Computed values

With PBE, we obtain for TbPtSn [P-62m] a ρ of 11.83 g/cm3, an E$_{hull}$ (compound itself excluded from the hull) of -134 meV per atom and a DOS at the Fermi level of 0.33 per eV per atom.
With r2SCAN, we obtain for EuBeSbO$_{5}$ [C2/c] (remark: the magnetic order is undecided) a largest atomic magnetic moment of 5.96 μ_B, a saturation magnetization of 0.75 T and a ferromagnetic stabilization energy relative to the lowest competing magnetic order of 0.0 meV per magnetic atom.
With our DFT code (PBE-D3), we obtain for SiH2Cl(SMe), 300 °C a transition-structure energy on the oxide substrate of 0.53 eV, a reaction energy E$_{rxn}$ on the oxide substrate of -0.22 eV, a log10 of the oxide selectivity of -4.35 and a log₁₀ of the exposure needed for conformal coating of the hole (Pa·s) of 2.91.
Calculations on bismuth oxide fluoride [I4/m] with PBE yield a ρ of 6.43 g/cm3, an E$_{hull}$ (compound itself excluded from the hull) of 100 meV per atom and a cohesive energy per atom of 3.97 eV per atom. As measured, BiOF (zavaritskite, P4/nmm) has a density of 9 g/cm³ (synthetic).
With VASP (PBEsol with hybrid band edges), we obtain for Ge, doped with 10^18.5 cm⁻³ B, grown at 700 °C a log10 p (cm^-3) of 18.50, a thermal ionisation energy of the acceptor of 0.00688 eV, a log₁₀ of the solubility C$_{sol}$ in cm⁻³ of 18.62 and a supersaturation (μ − μ$_{sat}$) of -0.0340 eV.
Calculations on WTiN [R3m] (lattice fixed to that of WMoN) with LDA yield a density of states N(E) averaged over approximately E$_{F}$ ± 0.2 eV of 0.715 states/eV per atom and an average band velocity magnitude at E$_{F}$ of 3.326 10⁵ m/s.
With r2SCAN, we obtain for Na$_{6}$HgO$_{3}$ [R-3m] a ρ of 3.93 g/cm3 and an E$_{hull}$ (compound itself excluded from the hull) of 56 meV per atom.
With HSE06, we obtain for Tl$_{2}$CuIn$_{3}$S$_{6}$ [R3m] a computed band-gap energy of 1.20 eV.
With r2SCAN, we obtain for Li$_{3}$Ga$_{2}$ [R-3m] a basal-plane resistivity due to electron-phonon scattering at 300 K of 11.34 μΩ cm, an e-ph resistivity at 300 K (I ∥ c) of 15.37 μΩ cm, a dimensionless electron–phonon coupling λ$_{el}$-ph of 0.368 and an electron mean free path (EMFP) at 300 K of 12.82 nm.
Calculations on Ra5Ni5F29 [P1] with r2SCAN+U (remark: the magnetic order is undecided) yield a largest atomic magnetic moment of 0.87 μ_B, a saturation magnetization of 0.02 T and a ferromagnetic stabilization energy relative to the lowest competing magnetic order of 0.0 meV per magnetic atom.
With GW (G0W0 from PBE), we obtain for rock-salt CaTe [Fm-3m] a computed lowest direct band-gap energy E$_{dir}$ of 3.974 eV.
With PBEsol, we obtain for CaSn$_{2}$Ge$_{2}$ [P-3m1] a lowest zone-centre optic mode frequency (negative when imaginary) of 72.70 cm^-1, a basal-plane resistivity due to electron-phonon scattering at 300 K of 26.54 μΩ cm, an e-ph resistivity at 300 K (I ∥ c) of 62.80 μΩ cm, a dimensionless electron–phonon coupling λ$_{el}$-ph of 0.500 and an electron mean free path (EMFP) at 300 K of 7.943 nm.